At the r²SCAN+rVV10 level, Im-3m W(111) on R-3c Cr2O3(0001) (remark: this method failed a lab check: work of separation) shows a work of separation of 2.93 J/m².